GGA-PBEsol predicts that a 1.05 µm layer of doped (1 × 10¹⁵/cm³) AlGaIn2As3P has an energy above the binaries of 41.3 meV per atom.